{"formula": "La3Au3Bi4", "sg": "No. 220", "case": "temperature: 900, bands: hse06, doping: 20", "xc": "Boltzmann transport at a constant relaxation time (r²SCAN's bands fitted to HSE06's, without spin-orbit coupling)", "CRTA Seebeck coefficient α at a p-type carrier density of 10²⁰ cm⁻³ and 900 K [uV/K]": 372, "transport effective mass of holes for p = 10²⁰ cm⁻³ at 900 K [m_0]": 1.48, "p-type Fermi surface complexity factor Nv*K* at 10²⁰ cm⁻³ and 900 K": 2.7, "maximum p-type power factor at 900 K (τ = 10 fs) [μW/(cm K²)]": 55.2, "maximum p-type power factor along the best axis at 900 K (τ = 10 fs) [μW/(cm K²)]": 55.2, "thermoelectric power factor (PF) anisotropy ratio, best/worst axis, with hole doping optimised for the best axis (T = 900 K)": 1.0}